aluminum silicon oxide glass (Al₀.₆Si₀.₄O₁.₇) | r²SCAN+rVV10 (remark: a learned potential made the glass) | density 2.761 g/cm³ | Young's modulus 109.226 GPa | mean coordination of the cations 4.305 | mean bond length 1.737 Å | formation energy -3.069 eV/atom